Computed values

monoclinic Zn$_2$CdS$_3$ (Cc), temperature: 300 K
functional: r²SCAN
κ$_L$: 10 W m-1 K-1
κ$_L$ (isotopically pure): 11 W m-1 K-1
phonon thermal conductivity κ$_{ph}$ in grains of size 100 nm: 4.0 W m-1 K-1
lattice contribution to the thermal diffusivity: 5.9 mm²/s
isochoric heat capacity per unit volume: 1.77 MJ/(m³ K)
specific-heat-weighted anharmonic phonon linewidth in percent of frequency: 1.4

anduoite (RuAs$_2$), temperature: 600 K
functional: r²SCAN
κ$_L$: 17 W m-1 K-1
κ$_L$ (isotopically pure): 17 W m-1 K-1
phonon thermal conductivity κ$_{ph}$ in grains of size 100 nm: 12 W m-1 K-1
lattice contribution to the thermal diffusivity: 6.9 mm²/s
isochoric heat capacity per unit volume: 2.40 MJ/(m³ K)
specific-heat-weighted anharmonic phonon linewidth in percent of frequency: 0.61